According to PBEsol, C4 Mo1 W3 (#8) has a ρ of 13.21 g/cm3, an average nearest-neighbor distance of 2.122 Å, a cell length a of 6.041 Å, a cell length b of 5.937 Å, a c-axis length of 5.105 Å and an angle β between the conventional lattice vectors a and c of 107.3 °.
According to r2SCAN+U, Ca3 Mn2 O12 W2 (#1) has a ρ of 5.81 g/cm3 and a decomposition energy ΔEd (compound minus competing phases) of 81 meV per atom.